Ta2Mo3Fe in R-3m; DFT (PBEsol); unit cell volume (hexagonal axes): 282.0 Å³; number of formula units Z: 3
In4P3As in P-4m2; DFT (PBEsol); cell volume: 208.6 Å³; number of formula units Z: 1; volume per atom: 26.08 Å³
nitratine (NaNO3) in R-3c; SCAN; volume of the conventional unit cell (hexagonal axes, Z = 6): 353.9 Å³
Ba2HfIrO6 in P-3m1; r2SCAN meta-GGA; volume of the conventional unit cell (30 atoms): 426.0 Å³; volume per atom: 14.20 Å³
Sn3SeTe2 in P-3m1; DFT (PBEsol); conventional cell volume (Z = 1): 176.5 Å³; volume per atom: 29.41 Å³
NdAlO3 in I4/mcm; r2SCAN meta-GGA; volume of the conventional unit cell (Z = 4): 211.8 Å³; volume per atom: 10.59 Å³
HfTiWC2 in R3m; HSEsol; conventional cell volume (hexagonal axes): 182.8 Å³; number of formula units Z: 3; volume per atom: 12.18 Å³
NbSiAs in P4/nmm; rev-vdW-DF2; volume of the conventional unit cell: 97.32 Å³; number of atoms in the cell: 6
W2GaC in R3m; r2SCAN meta-GGA; unit cell volume (hexagonal axes): 157.0 Å³; number of atoms in the cell: 12
TaFe2 in Fd-3m; r2SCAN meta-GGA; cell volume V: 322.0 Å³; number of formula units Z: 8
Cu5F14 in P-1; r2SCAN meta-GGA; unit cell volume (19 atoms): 220.8 Å³
S2O3F4 in P1; r²SCAN+D4; volume of the unit cell (18 atoms): 266.0 Å³
Pd; DFT (PBE); conventional cell volume: 61.24 Å³; number of atoms in the cell: 4
FeTi4Te8 in C2/m; r²SCAN+rVV10; conventional cell volume: 655.5 Å³; number of atoms in the cell: 26
V2Ru3 in I4/mmm; r2SCAN meta-GGA; cell volume: 135.7 Å³; number of formula units Z: 2; volume per atom: 13.57 Å³
Cd2Zn4S3Te3 in Cm; Stillinger-Weber (force field); cell volume V (24 atoms): 612.8 Å³